First-principles data

r2SCAN+rVV10 run on Rb6H2I3Br (No. 12) finished: volume = 40.0 Å^3/atom
HSE12+SOC run on GaIn5N6 (No. 157) finished: volume = 14.6 Å^3/atom
MEAM (force field) run on CuPd5 (No. 65), +0.75% biaxial strain in the (001) plane finished: volume = 14.1 Å^3/atom
hybrid DFT (HSE06) run on Co2NiPt3Cu6 (C2/m) finished: volume = 13.1 Å^3/atom